Calculated properties

AgCa₂O₃ (space group C2/m)
functional: r²SCAN shifted to the HSE06 gap
index of refraction for b-polarized light (589 nm): 0.74
n (λ = 589 nm, E at 34° to c): 1.96
refractive index at 589 nm in a direction 22° from the a axis: 2.56

KTP-type KO₅PSn
functional: r2SCAN
mean atoms-in-molecules (AIM) basin volume for K: 20.2 Å3
mean atoms-in-molecules (AIM) basin volume for Sn: 9.8 Å3
mean atoms-in-molecules (AIM) basin volume for P: 2.8 Å3
mean atoms-in-molecules (AIM) basin volume for O: 16.0 Å3

AgGa₇La₂ (space group P4mm)
functional: r2SCAN
elastic stiffness C11: 95.4 GPa
elastic stiffness C12: 57.3 GPa
elastic stiffness C13: 67.5 GPa
elastic stiffness C33: 113 GPa
elastic stiffness C44: 42.7 GPa
elastic stiffness C66: 40.0 GPa

Li₈Zn (space group I4/mmm)
functional: PBEsol
reflectance at 589 nm: 88.89 %
refractive index at 589 nm: 0.310
k (589 nm): 3.075
refractive index at 193 nm: 0.393
k (193 nm): 0.942

BiGe₂Sc₆Se₃ (space group C2/m)
functional: r2SCAN
shear modulus: 49.2 GPa
Young's modulus (Y): 121 GPa
Poisson's ratio: 0.23
ρ: 5.44 g/cm^3
K: 76.3 GPa
elastic anisotropy index Aᵁ: 0.30

Ge₄HfLa₂Pt₃ (space group P-4m2)
functional: r2SCAN
reflectivity for light of wavelength 450 nm: 47 %
reflectivity for light of wavelength 550 nm: 47 %
reflectivity for light of wavelength 633 nm: 52 %
reflectivity for light of wavelength 650 nm: 53 %

Ca₉Ge₃N₂(10-11) surface (space group P-3m1), Ca₆N₂ termination above Ca₃Ge₃
functional: r2SCAN
vacuum work function: 2.79 eV

Ir₃Si₄ (space group Pnma), at 600 K
functional: r2SCAN
median phonon mean free path for heat conduction: 20 nm
median group velocity of heat-carrying phonons: 2.4 km s⁻¹
median τ of heat-carrying phonons: 8.3 ps

Ba4Sr4PbFe4Hf2O16Br6 (space group P2/m)
functional: HSE06 with spin-orbit coupling where it matters, at 300 K
remark: without spin-orbit coupling
density of states effective mass of holes calculated with the HSE06 hybrid functional: 2.48 m0

Cr3PtN (space group P-4m2), (001) surface, ending in CrPt over Cr
functional: r2SCAN
vacuum work function: 4.07 eV

Mg13Sb9 (space group R-3m)
functional: r²SCAN+rVV10
net spin moment: 0.00 Bohr magnetons per atom

CaCoNiSi₂ (space group I-4m2)
functional: r2SCAN
remark: metallic, and in good metals electrons carry most of the heat
Pugh's ratio B/G: 1.46
P-wave velocity V_P: 6.67 km s⁻¹
transverse wave speed c_T: 3.99 km s⁻¹
Debye-averaged speed of sound: 4.42 km s⁻¹
Debye temperature θ_D: 533 K
lower limit of lattice thermal conductivity: 1.3 W m⁻¹ K⁻¹

cubic NdSb(100)/tetragonal CaHBr(001) interface
functional: r²SCAN+rVV10
remark: this method failed a lab check: work of separation
work of separation per unit area: 0.242 J/m^2

NaSrSb (space group P63/mmc), -0.5% uniaxial strain along [1-100]
functional: LDA
E(ε) − E(0): 0.041 meV/atom
uniaxial tensile stress (negative in compression): -0.089 GPa

C₄N₄PtRb₂ (space group Imma)
functional: r2SCAN
Frohlich constant for electrons: 4.91
conduction-band polaron binding energy: 87 meV
effective LO phonon energy ħω_LO: 17 meV

Bi₂Ti₃ (space group R-3m)
functional: r2SCAN
net spin moment: 0.00 Bohr magnetons per atom

AsLaOSr (space group Pmc2₁)
functional: r²SCAN+rVV10
remark: elastically unstable
elastic stiffness C44: 22.3 GPa
elastic stiffness C55: 31.1 GPa
elastic stiffness C66: -4.2 GPa

Na2Ag2PuSe4 (space group C2/m)
functional: r2SCAN
cell volume per atom: 24.3 Å3/atom

YCu3Se3 (space group R-3)
functional: r²SCAN+SOC
r2SCAN-calculated gap including spin-orbit effects: 1.30 eV
lab value: YCu3Se3 (trigonal, P-3): band gap 0.88 eV (thermal gap from conductivity)

Hf₃N₄Ta (space group Pm-3m)
functional: r2SCAN
net spin moment: 0.00 Bohr magnetons per atom

IrO₆RbU (space group Imma)
functional: r2SCAN
principal component of the electric field gradient at the rubidium site: 0.76 ×10²¹ V/m²
modulus of the rubidium nuclear quadrupole coupling e²Qq/h: 2.45 MHz
highest-frequency Rb NQR line: 1.23 MHz

cooperite (PtS)
functional: HSE06
computed E_gap: 1.66 eV
lab value: optical gap 0.8 eV (tetragonal, B17, polycrystal)

FeTa₂V (space group P4/mmm)
functional: r2SCAN
magnetic moment at the Ta site: -0.16 μ_B
magnetic moment at the V site: -0.66 μ_B
magnetic moment at the Fe site: 1.46 μ_B

CuInSe₄Sn (space group Imma)
functional: PBEsol
cell volume per atom: 23.8 Å3/atom

N₆NpSr₃Th₂ (space group C2/m)
functional: r²SCAN shifted to the HSE06 gap
n (λ = 589 nm, E at 33° to c): 2.50
index of refraction for b-polarized light (589 nm): 2.59
refractive index at 589 nm in a direction 14° from the a axis: 2.61

Cr₃Se₂Te (space group Cmcm)
functional: PBEsol+DMFT at 600 K with a fixed double counting, paramagnetic
DMFT spectral gap in the paramagnetic state: 0.0 eV
largest instantaneous local magnetic moment along one axis from DMFT: 4.21 μ_B
largest long-lived local moment of the paramagnet along a single axis from dynamical mean-field theory: 4.09 μ_B

Bi₂O₃ (space group P-42₁c), at 300 K
functional: r2SCAN
κ_L along a: 1.2 W m⁻¹ K⁻¹
b-direction phonon thermal conductivity k_ph: 1.2 W m⁻¹ K⁻¹
κ_ph ∥ c: 1.3 W m⁻¹ K⁻¹

Ag₅AlZn₄ (space group P4/mmm)
functional: r2SCAN
net spin moment: 0.00 Bohr magnetons per atom

Cs₂F₇Mo (space group C2/c)
functional: r²SCAN+U
ΔE to next VB (same spin): 0.00 eV
splitting between the highest spin-up and highest spin-down valence states: 1.63 eV

AlO₄Ta (space group Cmmm)
functional: r2SCAN
Pugh's ratio B/G: 1.78
P-wave velocity V_P: 7.55 km s⁻¹
transverse wave speed c_T: 4.28 km s⁻¹
Debye-averaged speed of sound: 4.76 km s⁻¹
Debye temperature θ_D: 651 K
lower limit of lattice thermal conductivity: 1.9 W m⁻¹ K⁻¹

MgCd3Se4 (space group I-42m), carriers: holes
functional: a model fitted to full electron-phonon transport (PBEsol, on bands fitted to HSE06's, with spin-orbit coupling)
maximum p-type power factor (direction-averaged, from a model fitted to full matrix elements): 8.9 μW/(cm K²)

Ti3V2P3 (space group P63/mcm)
functional: r2SCAN
real part of the relative permittivity at 633 nm: -3.4
Im(ε) at 633 nm: 25